YZnAsO [P4/nmm]; DFT (r2SCAN); isochoric heat capacity (50 K) 25.2 J/(mol K); isochoric heat capacity (100 K) 54.0 J/(mol K); isochoric heat capacity (200 K) 79.6 J/(mol K); isochoric heat capacity (298 K) 88.8 J/(mol K); isochoric heat capacity (600 K) 96.8 J/(mol K); isochoric heat capacity (1000 K) 98.8 J/(mol K)
Bi8Te3 [R-3m]; r²SCAN+rVV10; isochoric heat capacity (50 K) 184 J/(mol K); isochoric heat capacity (100 K) 245 J/(mol K); isochoric heat capacity (200 K) 266 J/(mol K); isochoric heat capacity (298 K) 271 J/(mol K); isochoric heat capacity (600 K) 274 J/(mol K); isochoric heat capacity (1000 K) 274 J/(mol K)
Ca2ScTaO6 [P21/c]; DFT (r2SCAN); isochoric heat capacity (50 K) 24 J/(mol K); isochoric heat capacity (100 K) 79 J/(mol K); isochoric heat capacity (200 K) 158 J/(mol K); isochoric heat capacity (298 K) 196 J/(mol K); isochoric heat capacity (600 K) 233 J/(mol K); isochoric heat capacity (1000 K) 243 J/(mol K)
Ga2TiO5 [C2/c]; DFT (r2SCAN); isochoric heat capacity (50 K) 17.6 J/(mol K); isochoric heat capacity (100 K) 54.4 J/(mol K); isochoric heat capacity (200 K) 115.2 J/(mol K); isochoric heat capacity (298 K) 148.8 J/(mol K); isochoric heat capacity (600 K) 184.0 J/(mol K); isochoric heat capacity (1000 K) 193.6 J/(mol K)
RhBr3 (rhodium(III) bromide) [C2/m]; r²SCAN+rVV10; isochoric heat capacity (50 K) 34.0 J/(mol K); isochoric heat capacity (100 K) 66.8 J/(mol K); isochoric heat capacity (200 K) 88.8 J/(mol K); isochoric heat capacity (298 K) 94.4 J/(mol K); isochoric heat capacity (600 K) 98.4 J/(mol K); isochoric heat capacity (1000 K) 99.2 J/(mol K)
Sr4Ti3O10 [I4/mmm]; DFT (r2SCAN); isochoric heat capacity (50 K) 61 J/(mol K); isochoric heat capacity (100 K) 162 J/(mol K); isochoric heat capacity (200 K) 286 J/(mol K); isochoric heat capacity (298 K) 343 J/(mol K); isochoric heat capacity (600 K) 400 J/(mol K); isochoric heat capacity (1000 K) 415 J/(mol K)
Na2NiF5 [C2/c]; r²SCAN+U; isochoric heat capacity (50 K) 31.2 J/(mol K); isochoric heat capacity (100 K) 80.8 J/(mol K); isochoric heat capacity (200 K) 142.4 J/(mol K); isochoric heat capacity (298 K) 168.0 J/(mol K); isochoric heat capacity (600 K) 190.4 J/(mol K); isochoric heat capacity (1000 K) 196.0 J/(mol K)
AlRuO4 [P21/c]; DFT (r2SCAN); isochoric heat capacity (50 K) 5.4 J/(mol K); isochoric heat capacity (100 K) 27.0 J/(mol K); isochoric heat capacity (200 K) 73.8 J/(mol K); isochoric heat capacity (298 K) 103.2 J/(mol K); isochoric heat capacity (600 K) 135.0 J/(mol K); isochoric heat capacity (1000 K) 144.0 J/(mol K)
Mn3Nb6O11 [P-3m1]; r²SCAN+U; isochoric heat capacity (50 K) 38 J/(mol K); isochoric heat capacity (100 K) 144 J/(mol K); isochoric heat capacity (200 K) 312 J/(mol K); isochoric heat capacity (298 K) 394 J/(mol K); isochoric heat capacity (600 K) 468 J/(mol K); isochoric heat capacity (1000 K) 488 J/(mol K)
Cu2MnSnSe2S2 [C2]; DFT (r2SCAN); isochoric heat capacity (50 K) 67.2 J/(mol K); isochoric heat capacity (100 K) 126.4 J/(mol K); isochoric heat capacity (200 K) 172.8 J/(mol K); isochoric heat capacity (298 K) 186.4 J/(mol K); isochoric heat capacity (600 K) 196.0 J/(mol K); isochoric heat capacity (1000 K) 198.4 J/(mol K)
CuCdVO4 [Cmcm]; DFT (r2SCAN); isochoric heat capacity (50 K) 36.4 J/(mol K); isochoric heat capacity (100 K) 73.5 J/(mol K); isochoric heat capacity (200 K) 115.5 J/(mol K); isochoric heat capacity (298 K) 137.2 J/(mol K); isochoric heat capacity (600 K) 162.4 J/(mol K); isochoric heat capacity (1000 K) 170.1 J/(mol K)
perovskite yttrium scandate (YScO3); DFT (r2SCAN); isochoric heat capacity (50 K) 12.0 J/(mol K); isochoric heat capacity (100 K) 37.0 J/(mol K); isochoric heat capacity (200 K) 78.0 J/(mol K); isochoric heat capacity (298 K) 98.0 J/(mol K); isochoric heat capacity (600 K) 117.0 J/(mol K); isochoric heat capacity (1000 K) 122.0 J/(mol K)
AgPdCrO4 [Imma]; r²SCAN+U; isochoric heat capacity (50 K) 22.4 J/(mol K); isochoric heat capacity (100 K) 50.4 J/(mol K); isochoric heat capacity (200 K) 102.2 J/(mol K); isochoric heat capacity (298 K) 133.0 J/(mol K); isochoric heat capacity (600 K) 162.4 J/(mol K); isochoric heat capacity (1000 K) 170.1 J/(mol K)
YMgO(BO3) [Pnma]; DFT (r2SCAN); isochoric heat capacity (50 K) 15.4 J/(mol K); isochoric heat capacity (100 K) 46.9 J/(mol K); isochoric heat capacity (200 K) 92.4 J/(mol K); isochoric heat capacity (298 K) 118.3 J/(mol K); isochoric heat capacity (600 K) 152.6 J/(mol K); isochoric heat capacity (1000 K) 165.9 J/(mol K)
X2-yttrium orthosilicate (Y2SiO5) [C2/c]; DFT (r2SCAN); isochoric heat capacity (50 K) 20.0 J/(mol K); isochoric heat capacity (100 K) 58.4 J/(mol K); isochoric heat capacity (200 K) 113.6 J/(mol K); isochoric heat capacity (298 K) 143.2 J/(mol K); isochoric heat capacity (600 K) 180.0 J/(mol K); isochoric heat capacity (1000 K) 192.0 J/(mol K)
Nd2NiMnO6 [P21/c]; r²SCAN+U; isochoric heat capacity (50 K) 28 J/(mol K); isochoric heat capacity (100 K) 77 J/(mol K); isochoric heat capacity (200 K) 156 J/(mol K); isochoric heat capacity (298 K) 196 J/(mol K); isochoric heat capacity (600 K) 233 J/(mol K); isochoric heat capacity (1000 K) 243 J/(mol K)
CuMg2(AsO4)2 [P-1]; DFT (r2SCAN); isochoric heat capacity (50 K) 30 J/(mol K); isochoric heat capacity (100 K) 91 J/(mol K); isochoric heat capacity (200 K) 181 J/(mol K); isochoric heat capacity (298 K) 231 J/(mol K); isochoric heat capacity (600 K) 292 J/(mol K); isochoric heat capacity (1000 K) 312 J/(mol K)
alpha-silver metavanadate (AgVO3); DFT (r2SCAN); isochoric heat capacity (50 K) 31.0 J/(mol K); isochoric heat capacity (100 K) 54.5 J/(mol K); isochoric heat capacity (200 K) 81.5 J/(mol K); isochoric heat capacity (298 K) 96.5 J/(mol K); isochoric heat capacity (600 K) 114.5 J/(mol K); isochoric heat capacity (1000 K) 120.5 J/(mol K)
antiperovskite Sr3SbN [Pm-3m]; r²SCAN+rVV10; isochoric heat capacity (50 K) 52.5 J/(mol K); isochoric heat capacity (100 K) 87.0 J/(mol K); isochoric heat capacity (200 K) 110.0 J/(mol K); isochoric heat capacity (298 K) 117.5 J/(mol K); isochoric heat capacity (600 K) 122.5 J/(mol K); isochoric heat capacity (1000 K) 124.0 J/(mol K)
SrSbO2Cl [Cmcm]; DFT (r2SCAN); isochoric heat capacity (50 K) 29.5 J/(mol K); isochoric heat capacity (100 K) 61.5 J/(mol K); isochoric heat capacity (200 K) 93.0 J/(mol K); isochoric heat capacity (298 K) 107.0 J/(mol K); isochoric heat capacity (600 K) 119.5 J/(mol K); isochoric heat capacity (1000 K) 123.0 J/(mol K)
FeSn(PO4)2 [P21/m]; r²SCAN+U; isochoric heat capacity (50 K) 26 J/(mol K); isochoric heat capacity (100 K) 79 J/(mol K); isochoric heat capacity (200 K) 152 J/(mol K); isochoric heat capacity (298 K) 197 J/(mol K); isochoric heat capacity (600 K) 259 J/(mol K); isochoric heat capacity (1000 K) 283 J/(mol K)
Ge3Si2O(PO4)6 [P-31c]; DFT (r2SCAN); isochoric heat capacity (50 K) 61 J/(mol K); isochoric heat capacity (100 K) 187 J/(mol K); isochoric heat capacity (200 K) 403 J/(mol K); isochoric heat capacity (298 K) 544 J/(mol K); isochoric heat capacity (600 K) 752 J/(mol K); isochoric heat capacity (1000 K) 839 J/(mol K)
MgB2O4 [C2/c]; DFT (r2SCAN); isochoric heat capacity (50 K) 3.5 J/(mol K); isochoric heat capacity (100 K) 18.9 J/(mol K); isochoric heat capacity (200 K) 59.5 J/(mol K); isochoric heat capacity (298 K) 91.7 J/(mol K); isochoric heat capacity (600 K) 142.1 J/(mol K); isochoric heat capacity (1000 K) 161.0 J/(mol K)
AgCO3 [C2/c]; DFT (r2SCAN); isochoric heat capacity (50 K) 20.5 J/(mol K); isochoric heat capacity (100 K) 44.0 J/(mol K); isochoric heat capacity (200 K) 67.5 J/(mol K); isochoric heat capacity (298 K) 81.0 J/(mol K); isochoric heat capacity (600 K) 105.0 J/(mol K); isochoric heat capacity (1000 K) 116.0 J/(mol K)
Ba5Bi2O10 [Cc]; DFT (r2SCAN); isochoric heat capacity (50 K) 117 J/(mol K); isochoric heat capacity (100 K) 216 J/(mol K); isochoric heat capacity (200 K) 320 J/(mol K); isochoric heat capacity (298 K) 366 J/(mol K); isochoric heat capacity (600 K) 406 J/(mol K); isochoric heat capacity (1000 K) 418 J/(mol K)
Bi2MnRuO8 [Cmmm]; r²SCAN+U; isochoric heat capacity (50 K) 40 J/(mol K); isochoric heat capacity (100 K) 106 J/(mol K); isochoric heat capacity (200 K) 198 J/(mol K); isochoric heat capacity (298 K) 242 J/(mol K); isochoric heat capacity (600 K) 283 J/(mol K); isochoric heat capacity (1000 K) 293 J/(mol K)
CaPtTeO6 [P312]; DFT (r2SCAN); isochoric heat capacity (50 K) 21.6 J/(mol K); isochoric heat capacity (100 K) 61.2 J/(mol K); isochoric heat capacity (200 K) 124.2 J/(mol K); isochoric heat capacity (298 K) 162.9 J/(mol K); isochoric heat capacity (600 K) 205.2 J/(mol K); isochoric heat capacity (1000 K) 216.9 J/(mol K)
BaTiN2 [P4/nmm]; DFT (r2SCAN); isochoric heat capacity (50 K) 17.2 J/(mol K); isochoric heat capacity (100 K) 37.2 J/(mol K); isochoric heat capacity (200 K) 64.8 J/(mol K); isochoric heat capacity (298 K) 78.8 J/(mol K); isochoric heat capacity (600 K) 93.2 J/(mol K); isochoric heat capacity (1000 K) 97.2 J/(mol K)
orthorhombic palladium monosilicide (PdSi); DFT (r2SCAN); isochoric heat capacity (50 K) 10.6 J/(mol K); isochoric heat capacity (100 K) 26.2 J/(mol K); isochoric heat capacity (200 K) 40.8 J/(mol K); isochoric heat capacity (298 K) 45.4 J/(mol K); isochoric heat capacity (600 K) 48.6 J/(mol K); isochoric heat capacity (1000 K) 49.4 J/(mol K)
NiV2Te2O10 [P-1]; r²SCAN+U; isochoric heat capacity (50 K) 39 J/(mol K); isochoric heat capacity (100 K) 112 J/(mol K); isochoric heat capacity (200 K) 219 J/(mol K); isochoric heat capacity (298 K) 278 J/(mol K); isochoric heat capacity (600 K) 342 J/(mol K); isochoric heat capacity (1000 K) 362 J/(mol K)
LiTaO2 [P63/mmc]; DFT (r2SCAN); isochoric heat capacity (50 K) 5.2 J/(mol K); isochoric heat capacity (100 K) 22.0 J/(mol K); isochoric heat capacity (200 K) 56.4 J/(mol K); isochoric heat capacity (298 K) 75.2 J/(mol K); isochoric heat capacity (600 K) 92.4 J/(mol K); isochoric heat capacity (1000 K) 97.2 J/(mol K)
C6H8MnN10O2 [Aea2]; r²SCAN+rVV10; isochoric heat capacity (50 K) 59 J/(mol K); isochoric heat capacity (100 K) 130 J/(mol K); isochoric heat capacity (200 K) 216 J/(mol K); isochoric heat capacity (298 K) 284 J/(mol K); isochoric heat capacity (600 K) 443 J/(mol K); isochoric heat capacity (1000 K) 545 J/(mol K)